Computed values

With DFT-r2SCAN, we obtain for Sc2SbAsSe6 (Pm) a unit cell volume of 263.2 Å³ and a number of formula units Z of 1.
Calculations on NbRu5CoAl5 (I-4m2) with PET-MAD-S 1.6 (machine-learned potential) yield a unit-cell volume of 322.2 Å³ and a number of atoms in the cell of 24.
Calculations on Nb2C (niobium hemicarbide) (P-3m1) with OFR2 yield a unit cell volume (3 atoms) of 41.80 Å³.
With PET-OMAD-S (machine-learned potential), we obtain for LaRu3Si2 (P6/mmm) a unit cell volume of 98.09 Å³ and a number of atoms in the cell of 6.
With TM, we obtain for InBr (Cmcm) a unit cell volume of 243.6 Å³, a number of atoms in the cell of 8 and a volume per atom of 30.45 Å³.
With DFT (LDA), we obtain for TlTcO4 (thallium(I) pertechnetate) (I41/a) a unit cell volume (24 atoms) of 375.9 Å³ and a volume per atom of 15.66 Å³.
With DFT-r2SCAN, we obtain for HfMoSi (Pnma) a conventional cell volume (12 atoms) of 197.4 Å³.
With DFT (LDA), we obtain for ScAl2B6 (P6/mmm) a unit-cell volume (9 atoms) of 77.65 Å³.
With DFT-PBEsol, we obtain for CeAl3 (cerium trialuminide) (Pm-3m) a cell volume (Z = 1) of 79.39 Å³ and a volume per atom of 19.85 Å³.
Calculations on Ni3Pd3Pt (R-3) with DFT-r2SCAN yield a conventional cell volume (hexagonal axes) of 559.4 Å³, a number of atoms in the cell of 42 and a volume per atom of 13.32 Å³.
With N12, we obtain for alpha-Mg2V2O7 (P21/c) a volume of the conventional unit cell of 507.7 Å³ and a number of formula units Z of 4.
Calculations on TaAs2 (tantalum diarsenide) (C2/m) with PET-OMAD-S (machine-learned potential) yield a cell volume of 212.5 Å³ and a number of atoms in the cell of 12.